DFT results

[r2SCAN+rVV10] Cu2HgSnTe2Se2 in C2: shear modulus = 20 GPa, Young's modulus = 55 GPa